Formula; Symmetry; System; Theory; Remark; Result
Nb(PF6)F4; P-1, No. 2; -; r²SCAN+rVV10; -; "E_above_hull 36 meV per atom; cohesive energy 4.66 eV/atom; theoretical density 3.31 g cm⁻³"
CdSnAs2 (110) [I-42d]/CuInTe2 (110) [I-42d] interface; -; -; r²SCAN+rVV10; not checked against measurements; "valence-band offset (CdSnAs2 minus CuInTe2) -0.41 eV; conduction-band offset (CdSnAs2 minus CuInTe2) -0.70 eV"
Ti2Si5 (titanium silicide); Fddd, No. 70; -; r²SCAN; -; mean atomic volume 14.0 Å³ per atom
Fm-3m ErAs(100) on I4/mmm Ca4Bi2O(001); -; -; r²SCAN+rVV10; -; "shortest distance across the interface 3.00 Å; interfacial dipole shift 0.470 eV"
AlSiAs3; Pnma; -; r²SCAN; -; "EFG Vzz (Al) -2.19 ×10²¹ V/m²; aluminum electric field gradient (EFG) asymmetry parameter 0.34; absolute value of eQV_zz/h at the aluminum nucleus 7.75 MHz; maximum aluminum nuclear quadrupole resonance (NQR) frequency 2.27 MHz; EFG Vzz (Si) -0.45 ×10²¹ V/m²; silicon electric field gradient (EFG) asymmetry parameter 0.32"
K4SnO4 (potassium tin oxide); P-1, No. 2; V_{O} defect, Wyckoff 2i, x = 0.03, y = 0.8, z = 0.88, growth conditions giving the defect its lowest formation energy; r²SCAN with HSE06 band edges; further charges may be stable; "ΔEf(q = +2) with the Fermi energy at the VBM -3.99 eV; ΔEf(q = +1) with the Fermi energy at the VBM -1.66 eV; ΔEf(q = 0) with the Fermi energy at the VBM 0.49 eV"
Na2NpGeO6; P42/m, No. 84; -; r²SCAN; -; "conduction-band effective mass parallel to the ab plane 8.0 mₑ; effective mass of electrons along the crystallographic c axis 4.5 mₑ"
Li2MnI5 (lithium manganese iodide); Cm, No. 8; -; r²SCAN+U+rVV10; -; "electron density-of-states effective mass 2.6 mₑ; effective density of states in the conduction band at 300 K 1.1e+20 cm^-3; E(next same-spin CB) − E(lowest CB) 2.88 eV; hole effective mass 1.1 mₑ; mh* (DOS) 1.1 mₑ; effective density of states in the valence band at 300 K 3e+19 cm^-3"
TlAc2PuO8; P2/m; -; r²SCAN; -; "average Bader volume of Tl 20.1 Å³; average Bader volume of Ac 21.5 Å³; average Bader volume of Pu 13.1 Å³; average Bader volume of O 14.6 Å³"
YAlAs2 (yttrium aluminum arsenide); P3m1, No. 156; -; MACE-MPA-0 (machine-learned potential); doubtful: the cell is unstable against strain in DFT; bulk elastic modulus 53 GPa
Ag6TiF12; R-3; -; r²SCAN; -; net spin moment 0.11 μB/atom
LiAgO2 (lithium silver oxide); P42/mmc, No. 131; -; r²SCAN shifted to the HSE06 gap; -; "index of refraction at 589 nm for light polarized perpendicular to the c-axis 2.58; c-axis refractive index at 589 nm 2.70"